Simulation summary

* barium lanthanum telluride (Ba2LaTe3) (C2/m, No. 12): r²SCAN+rVV10 Vzz(La) 0.48 ×10²¹ V/m², La quadrupolar asymmetry parameter ηQ 0.45, La quadrupolar coupling magnitude 2.40 MHz, highest-frequency La NQR line 0.504 MHz
* NaCuBi2O2S2 (P-4m2): r²SCAN+D3(BJ) cell volume per atom 17 Å3/atom
* BaCuSF (P4/nmm, No. 129), missing copper atom, under the most favorable growth conditions for the defect: r²SCAN with HSE06 band edges energy of formation for net charge 0 with the electron chemical potential at the VBM 0.60 eV, energy of formation for net charge -1 with the electron chemical potential at the VBM 0.72 eV
* intermetallic TaPd3 (Pmmn, No. 59), (100) surface, 11.3 Å thick film: DFT-PBEsol average DOS within approximately ±0.2 eV of the Fermi level 0.529 states/eV per atom
* intermetallic Mg4IrBi (C2/c, No. 15): DFT (r2SCAN) bare Drude plasma energy 2.54 eV, lowest of the three principal unscreened plasma energies 2.00 eV, energy of the lowest-lying plasmon 11.22 eV, opaque-surface solar absorptance α_sol 52 %, daylight transmission at 10 nm thickness 31 %, hyperbolic bandwidth 0.00 eV
* zirconium tin platinum selenide (Zr2SnPtSe8) (P3m1, No. 156), (0001) in-plane biaxial strain of +3%: r²SCAN+D3(BJ) strain energy 19.18 meV/atom, average in-plane stress (tensile positive) 3.986 GPa
* strontium tin telluride (SrSn4Te5) (Immm, No. 71), n-type carriers: HSE06+SOC thermopower at 900 K for a doping level of 1e+18 cm⁻³ -133 μV K⁻¹, thermopower at 900 K for a doping level of 1e+19 cm⁻³ -378 μV K⁻¹, thermopower at 900 K for a doping level of 1e+20 cm⁻³ -231 μV K⁻¹, thermopower at 900 K for a doping level of 1e+21 cm⁻³ -118 μV K⁻¹
* cesium uranium tungsten oxide (Cs2U2W2O13) (P-1, No. 2): DFT (r2SCAN) energy separation between the two highest valence bands 0.00 eV